Calculated properties

[r²SCAN+rVV10] Ba2BiI (space group R-3m, No. 166): average electron effective mass = 0.38 m₀
[r²SCAN] CaMg(AsO4)F (space group C2/c): average electron effective mass = 0.50 m₀